compound  space group  functional  remark  result
ErPdBi  F-43m  HSE  -  unit-cell volume (12 atoms) 291.2 Å³
Ba₂Zn₄AlGaPb₂  Amm2  BEEF-vdW  -  unit-cell volume 527.7 Å³; number of formula units Z 2
K2CuCl5  I4mm  optB86b-vdW  -  unit-cell volume 417.6 Å³; number of atoms in the cell 16
rock-salt scandium(III) nitride  -  GGA-PBE  -  unit-cell volume 92.22 Å³; number of atoms in the cell 8
PbGd2TiO6  Cmc21  r²SCAN  -  unit-cell volume 619.2 Å³; number of formula units Z 4
ThMnCuGe₂  Cmme  r²SCAN  -  unit-cell volume (20 atoms) 364.2 Å³
Ti₂NbN₃  P-3m1  SevenNet-l3i5 (machine-learned potential)  -  unit-cell volume (6 atoms) 60.45 Å³; volume per atom 10.07 Å³
PtAuTe₄  P-3m1  r2SCAN+rVV10  -  unit-cell volume (Z = 2) 304.2 Å³; volume per atom 25.35 Å³
double perovskite strontium iron niobate  I4/m  MACE-MPA-0 (machine-learned potential)  not the ground state  unit-cell volume 261.5 Å³; number of formula units Z 2
Ba₃SnTi₂O₉  Cmmm  MACE-MPA-0+D3(BJ) (machine-learned potential)  -  unit-cell volume (Z = 2) 399.3 Å³
LaTiPt2Cu  I-4m2  r²SCAN  -  unit-cell volume 193.2 Å³; number of formula units Z 2
copper indium disulfide  Pna2₁  r²SCAN  -  unit-cell volume 339.2 Å³; number of atoms in the cell 16
Hf₃SiCN₃  P4mm  GGA-PBE  -  unit-cell volume 93.14 Å³; number of formula units Z 1
GaAl₃PSb₃  R3m  DFT-LDA  -  unit-cell volume (hexagonal axes) 634.9 Å³; number of formula units Z 3; volume per atom 26.45 Å³
ZrMoGa₃  C2/m  r²SCAN  -  unit-cell volume (Z = 8) 658.8 Å³
WAl  P4/nmm  r²SCAN  -  unit-cell volume 61.37 Å³; number of formula units Z 2
Sc₂NiAs  P2₁/m  r²SCAN  -  unit-cell volume (8 atoms) 141.7 Å³; volume per atom 17.71 Å³
HfMnSb₂  P-3m1  r²SCAN  -  unit-cell volume (Z = 1) 93.68 Å³
Ni₇PtAl₄  Pm  r2SCAN+rVV10  -  unit-cell volume (12 atoms) 139.3 Å³
Ba4Ni4CrO3(PO4)(P2O7)3  P1  r2SCAN+U  -  unit-cell volume (44 atoms) 577.7 Å³; volume per atom 13.13 Å³
Pt4NiSi5  P3m1  SevenNet-l3i5 (machine-learned potential)  -  unit-cell volume 158.6 Å³; number of formula units Z 1
Cd4Hg2Se2Te3S  C2  HSE  -  unit-cell volume 756.3 Å³; number of formula units Z 2; volume per atom 31.51 Å³
HfZn₇  Fm-3m  PET-OMat-S (machine-learned potential)  -  unit-cell volume (32 atoms) 525.4 Å³; volume per atom 16.42 Å³
LaGeNO₂  Pmma  GGA-PBEsol  -  unit-cell volume 113.7 Å³; number of formula units Z 2